When Co2TiTa2Te4 (space group No. 164) is calculated with r2SCAN+rVV10, harmonic, the ratio of the lowest phonon gap's upper edge to its lower (1 if there is no gap) by r2SCAN is 1, the zero-point energy by r2SCAN is 29.0 meV per atom and the vibrational entropy at 298 K by r2SCAN is 321.3 J/(mol K).

When SrHf2O4F2 (space group No. 15) is calculated with r2SCAN+rVV10, harmonic, the ratio of the lowest phonon gap's upper edge to its lower (1 if there is no gap) by r2SCAN is 1, the zero-point energy by r2SCAN is 60.9 meV per atom and the vibrational entropy at 298 K by r2SCAN is 188.1 J/(mol K).

When Ra2AgO3 (space group No. 12) is calculated with r2SCAN, harmonic, the ratio of the lowest phonon gap's upper edge to its lower (1 if there is no gap) by r2SCAN is 1, the zero-point energy by r2SCAN is 36.8 meV per atom and the vibrational entropy at 298 K by r2SCAN is 202.8 J/(mol K).

We ran r2SCAN+rVV10, harmonic on NaCuTe (space group No. 187) (element: Na) and found that its ratio of the lowest phonon gap's upper edge to its lower (1 if there is no gap) by r2SCAN is 1, its zero-point energy by r2SCAN is 21.7 meV per atom, its vibrational entropy at 298 K by r2SCAN is 128.7 J/(mol K), its mean frequency of Na's vibrations by r2SCAN is 119 cm⁻¹, its mean force constant of Na by r2SCAN is 20 N/m and its root-mean-square displacement of Na along one axis at 0 K by r2SCAN is 0.0808 Å.

We ran r2SCAN+rVV10, harmonic on ScOCl (space group No. 129) and found that its ratio of the lowest phonon gap's upper edge to its lower (1 if there is no gap) by r2SCAN is 1, its zero-point energy by r2SCAN is 56.1 meV per atom and its vibrational entropy at 298 K by r2SCAN is 71.1 J/(mol K).

When ordered Cs0.2K0.8Cl (space group No. 59) is calculated with r2SCAN+rVV10, harmonic, the ratio of the lowest phonon gap's upper edge to its lower (1 if there is no gap) by r2SCAN is 1, the zero-point energy by r2SCAN is 20.9 meV per atom, the vibrational entropy at 298 K by r2SCAN is 85.4 J/(mol K) and the harmonic heat capacity at 298 K by r2SCAN is 48.6 J/(mol K).

When Fr2PdBr4 (space group No. 139) is calculated with r2SCAN+rVV10, harmonic, the ratio of the lowest phonon gap's upper edge to its lower (1 if there is no gap) by r2SCAN is 1.45, the zero-point energy by r2SCAN is 17.1 meV per atom and the vibrational entropy at 298 K by r2SCAN is 362.6 J/(mol K).

Experimentally, ZnSnAs2 (I-42d) has a standard entropy of 163.7 J/(mol K). We ran r2SCAN+rVV10, harmonic on chalcopyrite ZnSnAs2 (element: Sn) and found that its ratio of the lowest phonon gap's upper edge to its lower (1 if there is no gap) by r2SCAN is 1, its zero-point energy by r2SCAN is 29.6 meV per atom, its vibrational entropy at 298 K by r2SCAN is 143.2 J/(mol K), its mean frequency of Sn's vibrations by r2SCAN is 137 cm⁻¹, its mean force constant of Sn by r2SCAN is 170 N/m and its root-mean-square displacement of Sn along one axis at 0 K by r2SCAN is 0.0384 Å.

We ran r2SCAN, harmonic on KAgS (space group P63/mmc) (element: K) and found that its ratio of the lowest phonon gap's upper edge to its lower (1 if there is no gap) by r2SCAN is 1.04, its zero-point energy by r2SCAN is 24.5 meV per atom, its vibrational entropy at 298 K by r2SCAN is 121.8 J/(mol K), its mean frequency of K's vibrations by r2SCAN is 116 cm⁻¹, its mean force constant of K by r2SCAN is 33 N/m and its root-mean-square displacement of K along one axis at 0 K by r2SCAN is 0.0635 Å.

We ran r2SCAN+rVV10, harmonic on AsTe (space group No. 225) and found that its ratio of the lowest phonon gap's upper edge to its lower (1 if there is no gap) by r2SCAN is 1, its zero-point energy by r2SCAN is 17.8 meV per atom and its vibrational entropy at 298 K by r2SCAN is 91.6 J/(mol K).

When FrCsTe (space group P-62m) is calculated with r2SCAN+rVV10, harmonic, the ratio of the lowest phonon gap's upper edge to its lower (1 if there is no gap) by r2SCAN is 1, the zero-point energy by r2SCAN is 9.6 meV per atom and the vibrational entropy at 298 K by r2SCAN is 188.1 J/(mol K).

When ThSi2-type YSi2 (space group I41/amd) is calculated with r2SCAN+rVV10, harmonic, the ratio of the lowest phonon gap's upper edge to its lower (1 if there is no gap) by r2SCAN is 1, the zero-point energy by r2SCAN is 40.8 meV per atom and the vibrational entropy at 298 K by r2SCAN is 84.9 J/(mol K).

We ran r2SCAN, harmonic on Sr2AlSbO6 (space group No. 148) (element: Sb) and found that its ratio of the lowest phonon gap's upper edge to its lower (1 if there is no gap) by r2SCAN is 1.02, its zero-point energy by r2SCAN is 64.7 meV per atom, its vibrational entropy at 298 K by r2SCAN is 200 J/(mol K), its mean frequency of Sb's vibrations by r2SCAN is 262 cm⁻¹ and its mean force constant of Sb by r2SCAN is 651 N/m.

When CaBeF4 (space group I41/a) is calculated with r2SCAN, harmonic, the ratio of the lowest phonon gap's upper edge to its lower (1 if there is no gap) by r2SCAN is 1.03, the zero-point energy by r2SCAN is 67.3 meV per atom and the vibrational entropy at 298 K by r2SCAN is 114.0 J/(mol K).

Experiment gives NbF5 (C2/m) a heat capacity of 32.2 cal/(mol K) (298 K). Experiment gives NbF5 (monoclinic, C2/m) a standard entropy of 160 J/(mol K) (298 K). When NbF5 (space group No. 15) is calculated with r2SCAN+rVV10, harmonic, the ratio of the lowest phonon gap's upper edge to its lower (1 if there is no gap) by r2SCAN is 1.37, the zero-point energy by r2SCAN is 56.9 meV per atom, the vibrational entropy at 298 K by r2SCAN is 154.8 J/(mol K) and the harmonic heat capacity at 298 K by r2SCAN is 120.6 J/(mol K).

We ran r2SCAN+rVV10, harmonic on cubic Laves phase CaRh2 and found that its ratio of the lowest phonon gap's upper edge to its lower (1 if there is no gap) by r2SCAN is 1, its zero-point energy by r2SCAN is 28.2 meV per atom and its vibrational entropy at 298 K by r2SCAN is 105.3 J/(mol K).

We ran harmonic phonons (r2SCAN, with PBEsol's Born charges) on Cu2OF2 (space group No. 15) and found that its ratio of the lowest phonon gap's upper edge to its lower (1 if there is no gap) by r2SCAN is 1, its zero-point energy by r2SCAN is 54.7 meV per atom, its vibrational entropy at 298 K by r2SCAN is 114.5 J/(mol K) and its harmonic heat capacity at 298 K by r2SCAN is 103.0 J/(mol K).

When ZrAs2 (space group No. 129) is calculated with r2SCAN, harmonic, the ratio of the lowest phonon gap's upper edge to its lower (1 if there is no gap) by r2SCAN is 1, the zero-point energy by r2SCAN is 30.2 meV per atom and the vibrational entropy at 298 K by r2SCAN is 98.4 J/(mol K).

When Li4SeBr2 (space group No. 160) is calculated with r2SCAN+D4, harmonic, the ratio of the lowest phonon gap's upper edge to its lower (1 if there is no gap) by r2SCAN is 1.26, the zero-point energy by r2SCAN is 39.6 meV per atom and the vibrational entropy at 298 K by r2SCAN is 221.2 J/(mol K).

When LaCu3Al2 (space group No. 65) is calculated with r2SCAN, harmonic, the ratio of the lowest phonon gap's upper edge to its lower (1 if there is no gap) by r2SCAN is 1, the zero-point energy by r2SCAN is 31.8 meV per atom and the vibrational entropy at 298 K by r2SCAN is 198.0 J/(mol K).

When SrBr2 (P4/n) is measured, the standard entropy is 135.1 J/(mol K) (298 K). When SrBr2 (space group C2/m) is calculated with r2SCAN, harmonic, the ratio of the lowest phonon gap's upper edge to its lower (1 if there is no gap) by r2SCAN is 1, the zero-point energy by r2SCAN is 17.8 meV per atom and the vibrational entropy at 298 K by r2SCAN is 141.6 J/(mol K).

When Li2ZrBr4Cl2 (space group No. 9) is calculated with r2SCAN, harmonic, the ratio of the lowest phonon gap's upper edge to its lower (1 if there is no gap) by r2SCAN is 1.06, the zero-point energy by r2SCAN is 27.1 meV per atom and the vibrational entropy at 298 K by r2SCAN is 352.8 J/(mol K).

We ran r2SCAN+rVV10, harmonic on Pa3Co3Sb4 (space group No. 220) (element: Sb) and found that its ratio of the lowest phonon gap's upper edge to its lower (1 if there is no gap) by r2SCAN is 1.11, its zero-point energy by r2SCAN is 26.8 meV per atom, its vibrational entropy at 298 K by r2SCAN is 366 J/(mol K), its mean frequency of Sb's vibrations by r2SCAN is 150 cm⁻¹, its mean force constant of Sb by r2SCAN is 175 N/m and its root-mean-square displacement of Sb along one axis at 0 K by r2SCAN is 0.0326 Å.

We ran r2SCAN, harmonic on Li2Ti2CO2 (space group No. 166) and found that its ratio of the lowest phonon gap's upper edge to its lower (1 if there is no gap) by r2SCAN is 1.06, its zero-point energy by r2SCAN is 79.8 meV per atom, its vibrational entropy at 298 K by r2SCAN is 93.8 J/(mol K) and its harmonic heat capacity at 298 K by r2SCAN is 122.5 J/(mol K).

We ran r2SCAN+rVV10, harmonic on Sn2ClF7 (space group No. 99) and found that its ratio of the lowest phonon gap's upper edge to its lower (1 if there is no gap) by r2SCAN is 1.27, its zero-point energy by r2SCAN is 49.8 meV per atom and its vibrational entropy at 298 K by r2SCAN is 276 J/(mol K).

When Ta2NbBr7 (space group No. 139) is calculated with r2SCAN+D4, harmonic, the ratio of the lowest phonon gap's upper edge to its lower (1 if there is no gap) by r2SCAN is 1.05, the zero-point energy by r2SCAN is 25.8 meV per atom and the vibrational entropy at 298 K by r2SCAN is 393 J/(mol K).

When TlYTe2 (space group R3m) (element: Tl) is calculated with r2SCAN+rVV10, harmonic, the ratio of the lowest phonon gap's upper edge to its lower (1 if there is no gap) by r2SCAN is 1, the zero-point energy by r2SCAN is 16.5 meV per atom, the vibrational entropy at 298 K by r2SCAN is 199.2 J/(mol K), the harmonic heat capacity at 298 K by r2SCAN is 98.0 J/(mol K), the mean frequency of Tl's vibrations by r2SCAN is 41 cm⁻¹ and the root-mean-square displacement of Tl along one axis at 298 K by r2SCAN with dispersion forces is 0.160 Å.

When Cs2KSb (space group F-43m) (element: K) is calculated with r2SCAN, harmonic, the ratio of the lowest phonon gap's upper edge to its lower (1 if there is no gap) by r2SCAN is 1.11, the zero-point energy by r2SCAN is 11.4 meV per atom, the vibrational entropy at 298 K by r2SCAN is 235.6 J/(mol K), the mean frequency of K's vibrations by r2SCAN is 85 cm⁻¹ and the mean force constant of K by r2SCAN is 18 N/m.

When MoNiB2 (space group No. 62) (element: Ni) is calculated with r2SCAN, harmonic, the ratio of the lowest phonon gap's upper edge to its lower (1 if there is no gap) by r2SCAN is 1.19, the zero-point energy by r2SCAN is 75.0 meV per atom, the vibrational entropy at 298 K by r2SCAN is 66.0 J/(mol K), the mean frequency of Ni's vibrations by r2SCAN is 253 cm⁻¹, the mean force constant of Ni by r2SCAN is 254 N/m and the root-mean-square displacement of Ni along one axis at 0 K by r2SCAN is 0.0359 Å.

When LiGe (space group No. 123) is calculated with r2SCAN, harmonic, the ratio of the lowest phonon gap's upper edge to its lower (1 if there is no gap) by r2SCAN is 1.21, the zero-point energy by r2SCAN is 39.4 meV per atom, the vibrational entropy at 298 K by r2SCAN is 58.4 J/(mol K) and the harmonic heat capacity at 298 K by r2SCAN is 45.0 J/(mol K).

When Na2HPO4 (P21/m) is measured, the standard entropy is 35.97 cal/(mol K) (298.15 K, adiabatic calorimetry). We ran r2SCAN, harmonic on Na2HPO4 (space group No. 31) and found that its ratio of the lowest phonon gap's upper edge to its lower (1 if there is no gap) by r2SCAN is 1.32, its zero-point energy by r2SCAN is 107.2 meV per atom and its vibrational entropy at 298 K by r2SCAN is 149.6 J/(mol K).

When K5Ag2Se2Cl3 (space group No. 139) is calculated with r2SCAN, harmonic, the ratio of the lowest phonon gap's upper edge to its lower (1 if there is no gap) by r2SCAN is 1, the zero-point energy by r2SCAN is 19.8 meV per atom and the vibrational entropy at 298 K by r2SCAN is 533 J/(mol K).